Calculated properties

Task: estimate the r²SCAN+U result for AgFeF₄ in Pmna, #53.
Answer: largest spin moment within a sphere 4.02 μB, mean spin splitting in the top 1 eV of filled states 0.035 eV, mean spin splitting in the bottom 1 eV of empty states 0.009 eV and best other order less best altermagnet 0.2 meV per magnetic atom

Q: What does r²SCAN+U give for Cs2AgPuI6 in C2/m?
A: The largest spin moment within a sphere is 4.92 μB.

Task: estimate the DFT-r2SCAN result for NaY₂IrO₆ in P2₁/c, #14.
Answer: largest spin moment within a sphere 0.84 μB and best other order less best altermagnet -9.7 meV per magnetic atom

Task: estimate the DFT-r2SCAN result for Zr₂Cr₂Si₂C in C2/m, #12.
Answer: largest spin moment within a sphere 1.26 μB

Task: estimate the r²SCAN+rVV10 result for Na3PaU2Se6 in C2/m.
Answer: largest spin moment within a sphere 2.63 μB

Q: What does r²SCAN+U give for Sr3Sn2MoO9 in C2/m?
A: The largest spin moment within a sphere is 1.08 μB.

Task: estimate the r²SCAN+U result for Na₂PbPuI₈ in P2/m, #10.
Answer: largest spin moment within a sphere 4.45 μB

Q: What does DFT-r2SCAN give for GdCu₂Sn₂ in P4/nmm, #129?
A: The largest spin moment within a sphere is 7.15 μB.

Q: What does DFT-r2SCAN give for MoCrIr₂ in Pmm2, #25?
A: The largest spin moment within a sphere is 2.54 μB.

Q: What does DFT-r2SCAN give for Ti₅Co₄Ir in P4/mmm, #123?
A: The largest spin moment within a sphere is 1.51 μB.

Q: What does DFT-r2SCAN give for HfCoNiZn in F4̄3m, #216?
A: The largest spin moment within a sphere is 1.39 μB.

Q: What does DFT-r2SCAN give for Fe₂GeP in P2₁/c, #14?
A: The largest spin moment within a sphere is 2.08 μB and the best other order less best altermagnet is -85 meV per magnetic atom.

Task: estimate the r²SCAN+U result for Cs2CoO3 in Cmce.
Answer: largest spin moment within a sphere 2.84 μB and best other order less best altermagnet -0.4 meV per magnetic atom

Q: What does r²SCAN+U give for GaV₂O₄ in I4₁/amd, #141?
A: The largest spin moment within a sphere is 1.83 μB, the mean spin splitting in the top 1 eV of filled states is 0.093 eV, the mean spin splitting in the bottom 1 eV of empty states is 0.28 eV, the largest spin polarisation of a current is 76 % and the best other order less best altermagnet is 43 meV per magnetic atom.

Q: What does r²SCAN+U give for MgMnV₂O₆ in Cm, #8?
A: The largest spin moment within a sphere is 3.97 μB.

Task: estimate the DFT-r2SCAN result for TaFeRhZn in F4̄3m, #216.
Answer: largest spin moment within a sphere 2.01 μB

Q: What does r²SCAN+U give for FeSO3 in R-3?
A: The largest spin moment within a sphere is 3.48 μB.

Task: estimate the DFT-r2SCAN result for ScTaFeRu in F-43m.
Answer: largest spin moment within a sphere 0.89 μB

Q: What does r²SCAN+rVV10 give for La₃FeBi in Amm2, #38?
A: The largest spin moment within a sphere is 2.14 μB.

Q: What does DFT-r2SCAN give for ScAm₂NbO₆ in P2₁/c, #14?
A: The largest spin moment within a sphere is 5.99 μB and the best other order less best altermagnet is -21 meV per magnetic atom.

Q: What does DFT-r2SCAN give for AgZnRuF₆ in P3̄1c, #163?
A: The largest spin moment within a sphere is 0.66 μB.

Task: estimate the DFT-r2SCAN result for Ta₃MoFe₂ in P4/mmm, #123.
Answer: largest spin moment within a sphere 1.60 μB

Q: What does DFT-r2SCAN give for Gd₃Pd₇P₄ in C2/m, #12?
A: The largest spin moment within a sphere is 7.04 μB.

Task: estimate the r²SCAN+U result for Ra₂YCu₂CoO₇ in Pmmm, #47.
Answer: largest spin moment within a sphere 1.69 μB